DFT results

With r²SCAN, we obtain for ThCr2Si2-type Ni2BaAs2 a Ba 5d partial density of states at the Fermi level per eV per Ba atom of 0.53, a Ni 3d partial density of states at the Fermi level per eV per Ni atom of 0.82, an As 4s partial density of states at the Fermi level per eV per As atom of 0.030 and an As 4p partial density of states at the Fermi level per eV per As atom of 0.54.
Calculations on Ir5Cr3 (space group Amm2, orthorhombic) with r²SCAN yield a Cr 3d partial density of states at the Fermi level per eV per Cr atom of 0.65 and an Ir 5d partial density of states at the Fermi level per eV per Ir atom of 0.46.
Calculations on Zn3Ti12Sb (space group Pmmm, orthorhombic) with r²SCAN yield a Ti 3d partial density of states at the Fermi level per eV per Ti atom of 0.84, a Zn 3d partial density of states at the Fermi level per eV per Zn atom of 0.020, a Sb 5s partial density of states at the Fermi level per eV per Sb atom of 0.013 and a Sb 5p partial density of states at the Fermi level per eV per Sb atom of 0.13.
With r²SCAN, we obtain for ZnCoZr2 (space group P4/mmm, tetragonal) a Zr 4d partial density of states at the Fermi level per eV per Zr atom of 0.70, a Co 3d partial density of states at the Fermi level per eV per Co atom of 0.17 and a Zn 3d partial density of states at the Fermi level per eV per Zn atom of 0.010.
Calculations on Rh2HfSc (space group Fm-3m, cubic) with r²SCAN yield a Sc 3d partial density of states at the Fermi level per eV per Sc atom of 0.51, a Hf 5d partial density of states at the Fermi level per eV per Hf atom of 0.75 and a Rh 4d partial density of states at the Fermi level per eV per Rh atom of 0.68.
Calculations on Sr3Ni4Zn4 (space group I-43m) with r²SCAN yield a Sr 4d partial density of states at the Fermi level per eV per Sr atom of 0.78, a Ni 3d partial density of states at the Fermi level per eV per Ni atom of 0.82 and a Zn 3d partial density of states at the Fermi level per eV per Zn atom of 0.014.
With r²SCAN, we obtain for Co6MoV (space group P-6m2, hexagonal) a V 3d partial density of states at the Fermi level per eV per V atom of 0.18, a Mo 4d partial density of states at the Fermi level per eV per Mo atom of 0.24 and a Co 3d partial density of states at the Fermi level per eV per Co atom of 0.31.
With r²SCAN, we obtain for Sn4Pt3IrSc2 (space group P-4m2, tetragonal) a Sc 3d partial density of states at the Fermi level per eV per Sc atom of 1.33, a Pt 5d partial density of states at the Fermi level per eV per Pt atom of 0.20, an Ir 5d partial density of states at the Fermi level per eV per Ir atom of 0.44, a Sn 5s partial density of states at the Fermi level per eV per Sn atom of 0.044 and a Sn 5p partial density of states at the Fermi level per eV per Sn atom of 0.32.
With r²SCAN, we obtain for Sn3CuPd4Sr2 (space group P-4m2, tetragonal) a Sr 4d partial density of states at the Fermi level per eV per Sr atom of 0.42, a Pd 4d partial density of states at the Fermi level per eV per Pd atom of 0.26, a Cu 3d partial density of states at the Fermi level per eV per Cu atom of 0.12, a Sn 5s partial density of states at the Fermi level per eV per Sn atom of 0.046 and a Sn 5p partial density of states at the Fermi level per eV per Sn atom of 0.67.
Calculations on Ga2PdLaGe (space group Imm2, orthorhombic) with r²SCAN yield a La 5d partial density of states at the Fermi level per eV per La atom of 0.40, a La 4f partial density of states at the Fermi level per eV per La atom of 0.056, a Pd 4d partial density of states at the Fermi level per eV per Pd atom of 0.15, a Ga 4s partial density of states at the Fermi level per eV per Ga atom of 0.021, a Ga 4p partial density of states at the Fermi level per eV per Ga atom of 0.16 and a Ge 4s partial density of states at the Fermi level per eV per Ge atom of 0.022.
Calculations on Ba2In2Bi5 (space group P4/mmm) with r²SCAN+rVV10 yield a Ba 5d partial density of states at the Fermi level per eV per Ba atom of 0.35, an In 5s partial density of states at the Fermi level per eV per In atom of 0.036, an In 5p partial density of states at the Fermi level per eV per In atom of 0.40, a Bi 6s partial density of states at the Fermi level per eV per Bi atom of 0.055 and a Bi 6p partial density of states at the Fermi level per eV per Bi atom of 0.63.
With r²SCAN, we obtain for Y3Sc5 (space group Pmm2) an Y 4d partial density of states at the Fermi level per eV per Y atom of 0.87 and a Sc 3d partial density of states at the Fermi level per eV per Sc atom of 0.78.
Calculations on Tc2Eu2O7 (space group Fd-3m, cubic) with r²SCAN yield a Eu 5d partial density of states at the Fermi level per eV per Eu atom of 0.048, a Eu 4f partial density of states at the Fermi level per eV per Eu atom of 3.34, a Tc 4d partial density of states at the Fermi level per eV per Tc atom of 0.37 and an O 2p partial density of states at the Fermi level per eV per O atom of 0.15.
With r²SCAN, we obtain for SnCu2La (space group P63/mmc, hexagonal) a La 5d partial density of states at the Fermi level per eV per La atom of 1.66, a La 4f partial density of states at the Fermi level per eV per La atom of 0.11, a Cu 3d partial density of states at the Fermi level per eV per Cu atom of 0.17, a Sn 5s partial density of states at the Fermi level per eV per Sn atom of 0.023 and a Sn 5p partial density of states at the Fermi level per eV per Sn atom of 0.73.
Calculations on Mo3V3Ge2 (space group R32, rhombohedral) with r²SCAN yield a V 3d partial density of states at the Fermi level per eV per V atom of 0.60, a Mo 4d partial density of states at the Fermi level per eV per Mo atom of 0.37, a Ge 4s partial density of states at the Fermi level per eV per Ge atom of 0.007 and a Ge 4p partial density of states at the Fermi level per eV per Ge atom of 0.052.
Calculations on InTe3 (space group Cmcm, orthorhombic) with r²SCAN+rVV10 yield an In 5s partial density of states at the Fermi level per eV per In atom of 0.11, an In 5p partial density of states at the Fermi level per eV per In atom of 0.080, a Te 5s partial density of states at the Fermi level per eV per Te atom of 0.021 and a Te 5p partial density of states at the Fermi level per eV per Te atom of 0.36.
With r²SCAN, we obtain for SrRhPd2B (space group P4/mmm) a Sr 4d partial density of states at the Fermi level per eV per Sr atom of 0.065, a Rh 4d partial density of states at the Fermi level per eV per Rh atom of 0.14, a Pd 4d partial density of states at the Fermi level per eV per Pd atom of 0.15 and a B 2p partial density of states at the Fermi level per eV per B atom of 0.26.
Calculations on Sc7Sn3N2 (space group I4/mmm) with r²SCAN yield a Sc 3d partial density of states at the Fermi level per eV per Sc atom of 0.79, a Sn 5s partial density of states at the Fermi level per eV per Sn atom of 0.004, a Sn 5p partial density of states at the Fermi level per eV per Sn atom of 0.10 and a N 2p partial density of states at the Fermi level per eV per N atom of 0.033.
With r²SCAN, we obtain for AlAgCu (space group C2/m, monoclinic) a Cu 3d partial density of states at the Fermi level per eV per Cu atom of 0.073, an Ag 4d partial density of states at the Fermi level per eV per Ag atom of 0.044 and an Al 3p partial density of states at the Fermi level per eV per Al atom of 0.31.
With r²SCAN, we obtain for hexagonal dinickel phosphide a Ni 3d partial density of states at the Fermi level per eV per Ni atom of 0.66 and a P 3p partial density of states at the Fermi level per eV per P atom of 0.43.
With r²SCAN, we obtain for IrRhY2 (space group P4/mmm, tetragonal) an Y 4d partial density of states at the Fermi level per eV per Y atom of 0.18, a Rh 4d partial density of states at the Fermi level per eV per Rh atom of 0.28 and an Ir 5d partial density of states at the Fermi level per eV per Ir atom of 0.35.
With r²SCAN, we obtain for PtScSi2 (space group Pnma, orthorhombic) a Sc 3d partial density of states at the Fermi level per eV per Sc atom of 0.57, a Pt 5d partial density of states at the Fermi level per eV per Pt atom of 0.20 and a Si 3p partial density of states at the Fermi level per eV per Si atom of 0.27.
Calculations on Mg3Ni2Al (space group Fd-3m) with r²SCAN yield a Ni 3d partial density of states at the Fermi level per eV per Ni atom of 0.55 and an Al 3p partial density of states at the Fermi level per eV per Al atom of 0.42.
With r²SCAN, we obtain for Fe5V4Ti (space group P4/mmm, tetragonal) a Ti 3d partial density of states at the Fermi level per eV per Ti atom of 0.50, a V 3d partial density of states at the Fermi level per eV per V atom of 0.79 and a Fe 3d partial density of states at the Fermi level per eV per Fe atom of 0.55.